Hf2Mn3Fe (space group R-3m), +2.25% biaxial strain in the (10-10) plane by PBEsol+DMFT → Sommerfeld constant 52.200 mJ/(mol K²)
Ti3N2O (space group C2/m) by PBEsol+DMFT → Sommerfeld constant 8.826 mJ/(mol K²)
vanadium silver sulfide V2AgS4 (space group No. 44) by PBEsol+DMFT → Sommerfeld constant 18.949 mJ/(mol K²)
MoPt2-type VPt2 (space group No. 71), (010) in-plane biaxial strain of -1.5% by PBEsol+DMFT → Sommerfeld constant 5.670 mJ/(mol K²)
CaSc2TiP4 (space group P2/m) by PBEsol+DMFT → Sommerfeld constant 3.208 mJ/(mol K²)
cobalt silicide CoSi (space group No. 62) by PBEsol+DMFT → Sommerfeld constant 5.162 mJ/(mol K²); vs measured: CoSi (P213): Sommerfeld coefficient 1.3 mJ/(mol K²)
Ta4NbW intermetallic (space group No. 123) by PBEsol+DMFT → Sommerfeld constant 17.112 mJ/(mol K²)
zirconium niobium nitride Zr3NbN2 (space group No. 38) by PBEsol+DMFT → Sommerfeld constant 5.796 mJ/(mol K²)
Sr2CuS3 (space group Immm) by PBEsol+DMFT → Sommerfeld constant 1.752 mJ/(mol K²)
NbTa2Fe3 intermetallic (space group No. 123) by PBEsol+DMFT → Sommerfeld constant 58.152 mJ/(mol K²)
Ti2Sn, (10-10) film, about 8 Å thick by PBEsol+DMFT → Sommerfeld constant 7.983 mJ/(mol K²)
ScNb2Zn intermetallic (space group No. 123) by PBEsol+DMFT → Sommerfeld constant 12.092 mJ/(mol K²)